DFT results

According to r2SCAN+rVV10 and r2SCAN, Ga2Te2Se [Cc] has a stiffness coefficient c46 of -1.3 GPa.
According to r2SCAN, TaRhCu [Ama2] has a stiffness coefficient c11 of 367 GPa, a stiffness coefficient c12 of 127 GPa, a stiffness coefficient c13 of 141 GPa, a stiffness coefficient c22 of 366 GPa, a stiffness coefficient c23 of 164 GPa and a stiffness coefficient c33 of 384 GPa.
According to r2SCAN, Sr2CaSbO6 [P21/c] has a stiffness coefficient c46 of 5.3 GPa.
At the r2SCAN level, Nb4MoGe3 [I4/mcm] shows a stiffness coefficient c11 of 368 GPa, a stiffness coefficient c12 of 141 GPa, a stiffness coefficient c13 of 109 GPa, a stiffness coefficient c33 of 354 GPa, a stiffness coefficient c44 of 89.1 GPa and a stiffness coefficient c66 of 114 GPa.
According to r2SCAN, Cs2Na2ThO4 [C2/m] has a stiffness coefficient c46 of -0.9 GPa.
According to r2SCAN, Co3ZnAl2 [P4/mmm] has a stiffness coefficient c11 of 284 GPa, a stiffness coefficient c12 of 100 GPa, a stiffness coefficient c13 of 96.8 GPa, a stiffness coefficient c33 of 205 GPa, a stiffness coefficient c44 of 155 GPa and a stiffness coefficient c66 of 151 GPa.
According to r2SCAN, Ca2ScAlS5 [Cmc21] has a stiffness coefficient c11 of 133 GPa, a stiffness coefficient c12 of 31.0 GPa, a stiffness coefficient c13 of 22.1 GPa, a stiffness coefficient c22 of 87.2 GPa, a stiffness coefficient c23 of 44.7 GPa and a stiffness coefficient c33 of 60.5 GPa.
At the r2SCAN level, Hf2CoSi2 [C2/m] shows a stiffness coefficient c46 of 0.4 GPa.
At the r2SCAN level, Ta5FeRu6 [Immm] shows a stiffness coefficient c11 of 381 GPa, a stiffness coefficient c12 of 196 GPa, a stiffness coefficient c13 of 199 GPa, a stiffness coefficient c22 of 371 GPa, a stiffness coefficient c23 of 212 GPa and a stiffness coefficient c33 of 368 GPa.
At the r2SCAN+rVV10 level, C10H10CdCl4N2 [C2/c] shows a stiffness coefficient c44 of 3.1 GPa, a stiffness coefficient c55 of 23.8 GPa, a stiffness coefficient c66 of 4.5 GPa, a stiffness coefficient c15 of 14.4 GPa, a stiffness coefficient c25 of 3.6 GPa and a stiffness coefficient c35 of 17.8 GPa.
According to r2SCAN, HfTaNiP [P21/m] has a stiffness coefficient c46 of 17.7 GPa.
At the r2SCAN level, Mg2ZnGa8 [P4/mmm] shows a stiffness coefficient c11 of 95.9 GPa, a stiffness coefficient c12 of 34.2 GPa, a stiffness coefficient c13 of 49.7 GPa, a stiffness coefficient c33 of 77.5 GPa, a stiffness coefficient c44 of 7.4 GPa and a stiffness coefficient c66 of 15.0 GPa.
At the r2SCAN level, Sr2Co2CP2 [C2/m] shows a stiffness coefficient c46 of 8.3 GPa.
According to r2SCAN, CaIn2F8 [C2/m] has a stiffness coefficient c46 of 7.8 GPa.
At the r2SCAN+rVV10 level, C6H8CdCl2N2 [P21/m] shows a stiffness coefficient c11 of 31.4 GPa, a stiffness coefficient c12 of 10.2 GPa, a stiffness coefficient c13 of 15.8 GPa, a stiffness coefficient c22 of 34.5 GPa, a stiffness coefficient c23 of 8.5 GPa and a stiffness coefficient c33 of 28.2 GPa.
According to r2SCAN+rVV10, CdBeTe2 [Pmc21] has a stiffness coefficient c11 of 78.0 GPa, a stiffness coefficient c12 of 35.0 GPa, a stiffness coefficient c13 of 25.4 GPa, a stiffness coefficient c22 of 87.6 GPa, a stiffness coefficient c23 of 32.4 GPa and a stiffness coefficient c33 of 102 GPa.